hexagonal KIF2 (No. 194) | PET-MAD-S 1.6 (machine-learned potential) | volume of the unit cell (8 atoms): 208.9 Å³
orthorhombic GeH4 (No. 19) | r2SCAN+D4 | volume of the unit cell: 267.2 Å³ | number of formula units Z: 4 | volume per atom: 13.36 Å³
monoclinic TaWB2 (No. 6) | MACE-MPA-0 (machine-learned potential) | volume of the unit cell: 43.63 Å³ | number of formula units Z: 1
trigonal BiTeI (No. 156) | revPBE (remark: it relaxed far from the starting structure) | volume of the unit cell: 169.3 Å³ | number of formula units Z: 1
hexagonal Sc6VTe2 (No. 189) | DFT-LDA | volume of the unit cell (Z = 1): 190.1 Å³
cubic Li2RhAl (No. 216) | PET-MAD-S 1.6 (machine-learned potential) | volume of the unit cell: 211.4 Å³ | number of atoms in the cell: 16
orthorhombic Al4O5F2 (No. 38) | DFT (PBE) | volume of the unit cell: 233.2 Å³ | number of formula units Z: 2
orthorhombic Lu2SSe2 (No. 44) | hybrid DFT (HSE06) | volume of the unit cell (10 atoms): 270.2 Å³
monoclinic Cs2FeSiO4 (No. 7) | r2SCAN+U | volume of the unit cell (16 atoms): 279.2 Å³
orthorhombic La2Sc3P4As (No. 44) | hybrid DFT (HSE06) | volume of the unit cell: 454.7 Å³ | number of atoms in the cell: 20
orthorhombic NbCu2 (No. 71) | DFT (PBEsol) | volume of the unit cell (Z = 2): 80.95 Å³ | volume per atom: 13.49 Å³
Zn3Hg3Se2S4 (Cm) | DFT (PBEsol) | volume of the unit cell (24 atoms): 556.2 Å³